Task: estimate the r2SCAN meta-GGA result for Ba2Mn3As2O2 in I4/mmm.
Answer: energy above hull (E_hull) 0.0 meV/atom, cohesive energy per atom 4.44 eV atom⁻¹, DOS(EF) 0.21 per eV per atom, band value of the electronic specific heat coefficient 4.32 mJ/(mol K²) and mass per unit volume 5.82 g cm⁻³

Task: estimate the PBEsol+DMFT result for molybdenum sesquioxide (Mo2O3) in R-3c (uniaxially strained by +1% along [11-20]).
Answer: Sommerfeld coefficient γ 1.170 mJ/(mol K²)

Q: What does r2SCAN meta-GGA give for KHgIn3 in I4mm?
A: The energy above hull (E_hull) is 15 meV/atom, the cohesive energy per atom is 1.93 eV atom⁻¹, the DOS(EF) is 0.43 per eV per atom, the band value of the electronic specific heat coefficient is 5.05 mJ/(mol K²), the mass per unit volume is 6.64 g cm⁻³ and the E_form (SOC) is -0.252 eV atom⁻¹.

Task: estimate the PBEsol+DMFT result for L12 TaCo3 in Pm-3m.
Answer: Sommerfeld coefficient γ 11.100 mJ/(mol K²)

Q: What does PBEsol+DMFT give for CaFe2Al3 in P4/mmm?
A: The Sommerfeld coefficient γ is 58.776 mJ/(mol K²).

Task: estimate the r2SCAN meta-GGA result for Pt2Ag3Au in P-3m1.
Answer: energy above hull (E_hull) 14 meV/atom, cohesive energy per atom 3.96 eV atom⁻¹, DOS(EF) 0.35 per eV per atom, band value of the electronic specific heat coefficient 4.92 mJ/(mol K²), mass per unit volume 15.37 g cm⁻³ and E_form (SOC) -0.059 eV atom⁻¹

Q: What does PBEsol+DMFT give for Y4Co3Pt in P4/mmm?
A: The Sommerfeld coefficient γ is 29.920 mJ/(mol K²).

Task: estimate the r2SCAN meta-GGA result for Sc7Ni3 in P6_3mc.
Answer: energy above hull (E_hull) 44 meV/atom, cohesive energy per atom 4.48 eV atom⁻¹, DOS(EF) 1.29 per eV per atom, band value of the electronic specific heat coefficient 30.4 mJ/(mol K²) and mass per unit volume 4.09 g cm⁻³

Q: What does r2SCAN meta-GGA give for Zn-substituted Ag3Sn (9 of 18 Ag sites) (remark: it fails the test of stability)?
A: The relative volume change upon formation from the pure elements is 0.198 %, the heat of formation is 0.0566 eV/atom and the energy relative to competing phases is 0.081 eV/atom.

Q: What does PBEsol+DMFT give for Rh2CoPtAl4 in R-3m (ε_biax = -1% in the (0001) plane)?
A: The Sommerfeld coefficient γ is 27.896 mJ/(mol K²).

Task: estimate the PBEsol+DMFT result for V3HfCN3 in I4mm (constrained to the Ti3HfCN3 lattice).
Answer: Sommerfeld coefficient γ 35.952 mJ/(mol K²)

Task: estimate the PBEsol+DMFT result for TaRu5Si4 in P4/mmm (+1.5% biaxial strain in the (110) plane, other dimensions held).
Answer: Sommerfeld coefficient γ 8.47 mJ/(mol K²)

Q: What does r2SCAN meta-GGA give for MnFeCo2Ir2Ga2 in P-4m2?
A: The energy above hull (E_hull) is 0.0 meV/atom, the cohesive energy per atom is 5.04 eV atom⁻¹, the DOS(EF) is 0.29 per eV per atom, the band value of the electronic specific heat coefficient is 5.44 mJ/(mol K²), the mass per unit volume is 12.18 g cm⁻³ and the E_form (SOC) is -0.376 eV atom⁻¹.

Q: What does r2SCAN meta-GGA give for Hf2TiAuC in P4/mmm?
A: The energy above hull (E_hull) is 64 meV/atom, the cohesive energy per atom is 6.38 eV atom⁻¹, the DOS(EF) is 0.36 per eV per atom, the band value of the electronic specific heat coefficient is 4.30 mJ/(mol K²), the mass per unit volume is 12.36 g cm⁻³ and the E_form (SOC) is -0.710 eV atom⁻¹.

Experimentally, Sb (R-3m) has a standard entropy of 45.69 J/(mol K) (metal, 298 K).
Task: estimate the r2SCAN+rVV10 result for rhombohedral elemental antimony (Sb) in R-3m.
Answer: vib. entropy (50 K) 8.0 J/(mol K), vib. entropy (100 K) 20.0 J/(mol K), vib. entropy (200 K) 35.5 J/(mol K), vib. entropy (298 K) 45.1 J/(mol K), vib. entropy (600 K) 62.4 J/(mol K) and vib. entropy (1000 K) 75.1 J/(mol K)

Task: estimate the r2SCAN meta-GGA result for La8Ge5S in I-4.
Answer: energy above hull (E_hull) 39 meV/atom, cohesive energy per atom 4.97 eV atom⁻¹, DOS(EF) 0.70 per eV per atom, band value of the electronic specific heat coefficient 23.1 mJ/(mol K²) and mass per unit volume 6.21 g cm⁻³